r2SCAN meta-GGA gives NaTlTeF6 (P-31c, no. 163) a basal-plane hole effective mass of 1.7 m₀ and a c-axis hole effective mass of 1.0 m₀. r2SCAN meta-GGA predicts that PbAs2O6 (P-31m, no. 162) has a principal EFG component Vzz at the O site of -11.7 ×10²¹ V/m², an oxygen electric field gradient (EFG) asymmetry parameter of 0.78, an abs(CQ) for O of 7.21 MHz and a highest ν_NQR(O) of 1.98 MHz. r2SCAN meta-GGA gives Sc2C (R-3m) an ε2 at 3 eV excluding the intraband (Drude) term of 5.7 and an ε2 at 5 eV excluding the intraband (Drude) term of 6.5. r2SCAN+SOC predicts that MoO3 (P63) (-2.4% biaxial strain in the (10-10) plane) has an energy relative to the unstrained structure of 8.652 meV atom⁻¹ and a half-trace of the in-plane stress tensor (compression negative) of -4.876 GPa.